First-principles data

We ran r2SCAN on Er3Si5 on InAlAs2(110) and found that its interface energy is 0.01 J m-2.